Simulation summary

Task: estimate the hybrid DFT (HSE06) result for the (10-1) Ti4Pb2O9F2 surface [C2/m] (Pb termination above O, from the bulk band edges).
Answer: surface electron affinity (EA) 2.77 eV

Q: What does hybrid DFT (HSE06) give for the (0001) GaCa6N5 surface [P63/mcm] (half a layer of Ca termination above GaN3, from the bulk band edges) (remark: The ionisation energy lies outside the usual range, so it may be wrong)?
A: The surface electron affinity (EA) is 0.36 eV.